Compound; Symmetry; Case; Theory; Remark; Result; expt.
RbYTe2O6; Pnma, #62; -; PBE+D3; -; enthalpy of formation -1.9 eV atom⁻¹; -
InPt3Sc4; P4/mmm, #123; -; DFT-r2SCAN; -; B0 126 GPa; -
Zn4CdO5; I-4m2, #119; holes; r²SCAN with spin–orbit coupling; The undoped crystal's own electrons and holes change the coefficient by 10 μV/K or more up to 10¹⁸ per cm³ at 600 K and up to 10¹⁹ at 900 K, and the second set's often at heavier doping and lower temperature too. Those values, of which some even have their sign reversed, hang on the gap, and on giving electrons and holes the same relaxation time. r2SCAN usually makes a gap too narrow. HSE06 gives these bands a gap of 1.88 eV; "thermopower at 900 K for a doping level of 1e+18 cm⁻³ -237 μV/K; thermopower at 900 K for a doping level of 1e+19 cm⁻³ 478 μV/K; thermopower at 900 K for a doping level of 1e+20 cm⁻³ 418 μV/K; thermopower at 900 K for a doping level of 1e+21 cm⁻³ 227 μV/K"; -
CdInSbTe; Pmn21; -; DFT-HSE06; -; calculated smallest direct band-gap energy Eg,dir 0.86 eV; -
Ga4ZnNi2; R-3m, #166; -; DFT-r2SCAN; -; mean atomic volume 16 Å³/atom; -
In2YNaBr6; R3, #146; +5.4% shear strain between [0001] and [11-20]; DFT-PBEsol; -; "strain energy 1.893 meV atom⁻¹; τ_shear 0.329 GPa"; -
CrAgO3F; C2/m, #12; -; DFT-r2SCAN; -; "energy above the hull (EAH) 18 meV atom⁻¹; cohesive energy Ec 4.18 eV atom⁻¹; theoretical density 4.27 g/cm³"; -
CaSb; P-62m, #189; -; r²SCAN+rVV10; -; "CIELAB lightness L* 68; CIE 1976 a* coordinate 2; yellowness (b*) -4; CIELAB chroma C* 5"; -
BiAgBa; P6_3/mmc, #194; electrons; r²SCAN with spin–orbit coupling; The undoped crystal's own electrons and holes change the coefficient by 10 μV/K or more up to 10¹⁹ per cm³ at 300 K, up to 10²⁰ at 600 K and up to 10²⁰ at 900 K, and the second set's often at heavier doping and lower temperature too. Those values hang on the overlap, and on giving electrons and holes the same relaxation time. r2SCAN can close a real gap; "thermopower at 600 K for a doping level of 1e+18 cm⁻³ -50 μV/K; thermopower at 600 K for a doping level of 1e+19 cm⁻³ -79 μV/K; thermopower at 600 K for a doping level of 1e+20 cm⁻³ -166 μV/K; thermopower at 600 K for a doping level of 1e+21 cm⁻³ -70 μV/K"; -
RuCu2Ac3O9; C2/m, #12; -; r²SCAN+U; -; "modulus of the Cu atomic spin moment with SO coupling 0.64 μ_B; modulus of the Ru atomic spin moment with SO coupling 1.56 μ_B"; -
Ge2B2O5; P1, #1; -; DFT-r2SCAN; -; B0 49 GPa; -
Zn2Ni3O8; C2/m; -; perturbation theory (r²SCAN+U); -; AMSET input high-frequency relative permittivity 8.9; -
Ag2GeTeS2; Imm2; -; r²SCAN and r²SCAN+rVV10; -; low-frequency dielectric constant 12; -
Mg2Al4Si5O18; P1; -; DFT-r2SCAN; -; "energy above the hull (EAH) 23 meV atom⁻¹; cohesive energy Ec 6.30 eV atom⁻¹; theoretical density 2.50 g/cm³"; Mg2Al4Si5O18 (cordierite, Cccm): density 2.508 g/cm³ (X-ray density)
Bi4Se3 (0001)/cubic HfO2 (111); -; -; r²SCAN+rVV10; -; "shortest film–substrate distance 3.23 Å; interface dipole Δ 0.0397 eV"; -
Cd2Ba2Sb3; C2/m, #12; (010) slab, terminated by Cd2Ba2Sb3 over Cd2Ba2Sb3, from the bulk band edges; r²SCAN+rVV10; -; surface electron affinity (EA) 3.3 eV; -